Simulation summary

Within r2SCAN+rVV10 with HSE06 band edges, Fm-3m CaS(100) on I4/mmm Th2N2Te(102) is found to have a valence band offset (CaS relative to Th2N2Te) of -1.76 eV and a conduction band offset (CaS relative to Th2N2Te) of -0.406 eV.